| crystal | symmetry | theory | result |
|---|---|---|---|
| Ba2Fe2O5 | C2/c, no. 15 | r2SCAN+U | distance to the next valence band of its spin 0.03 eV |
| Cu(SCN)2 | P-1 | r2SCAN+rVV10 | distance to the next valence band of its spin 0.05 eV |
| CsK2TcO4 | I-42m, no. 121 | DFT-r2SCAN | distance to the next valence band of its spin 0.13 eV |
| LiBa4Np3O12 | Im-3m | DFT-r2SCAN | distance to the next valence band of its spin 0.00 eV |
| Sr5V3O13 | P6_3/m, no. 176 | DFT-r2SCAN | distance to the next valence band of its spin 0.00 eV |
| defect chalcopyrite CoGa2S4 | - | DFT-r2SCAN | distance to the next valence band of its spin 0.07 eV |
| Rb2K2P3 | Cmcm | r2SCAN+rVV10 | distance to the next valence band of its spin 0.09 eV |
| K2TlMnBr6 | P-1 | r2SCAN+U+rVV10 | distance to the next valence band of its spin 0.03 eV |
| Rb2GdErS4 | P-3m1 | r2SCAN+rVV10 | distance to the next valence band of its spin 0.00 eV |
| TlUH2Cl8 | P-1, no. 2 | r2SCAN+rVV10 | distance to the next valence band of its spin 0.86 eV; distance to the valence top of the other spin 0.86 eV |
| TlGeIrO6 | P-31c, no. 163 | DFT-r2SCAN | distance to the next valence band of its spin 0.30 eV |
| Na3Bi2NpTe6 | C2/m | r2SCAN+rVV10 | distance to the next valence band of its spin 0.04 eV |
| PrMnGeO5 | P-1, no. 2 | r2SCAN+U | distance to the next valence band of its spin 0.10 eV |
| KMnNpTe3 | P21/m | r2SCAN+rVV10 | distance to the next valence band of its spin 0.17 eV |
| Ni3OF5 | P2_1, no. 4 | r2SCAN+U | distance to the next valence band of its spin 0.38 eV |
| BiMnSe2Br | C2/m, no. 12 | r2SCAN+rVV10 | distance to the next valence band of its spin 0.15 eV |
| Ba2Fe2AlF11 | P3_2, no. 145 | r2SCAN+U | distance to the next valence band of its spin 0.06 eV; distance to the valence top of the other spin 0.05 eV |
| CaBiNiO5 | P21/c | r2SCAN+U | distance to the next valence band of its spin 0.20 eV |
| BaTm2NiO5 | Immm, no. 71 | r2SCAN+U | distance to the next valence band of its spin 0.43 eV |
| Bi2PdF8 | C2/m | r2SCAN+rVV10 | distance to the next valence band of its spin 0.07 eV |
| FeTaNbO6 | P4_2nm, no. 102 | r2SCAN+U | distance to the next valence band of its spin 0.00 eV |
| Rb3Am(PO4)2 | P-3m1 | DFT-r2SCAN | distance to the next valence band of its spin 0.00 eV |
| CaRh3O6 | P2_1/m, no. 11 | DFT-r2SCAN | distance to the next valence band of its spin 0.05 eV |
| K3Ce3US8 | R-3m, no. 166 | r2SCAN+rVV10 | distance to the next valence band of its spin 0.00 eV; distance to the valence top of the other spin 2.14 eV |